Simulation summary

Cu₂CdSi₀.₃₇₅Ge₀.₆₂₅S₄ in Pmn2₁, disordered solid solution by DFT-r2SCAN => mean nearest neighbour distances (Si–S) 2.15 Å, mean nearest neighbour distances (Ge–S) 2.24 Å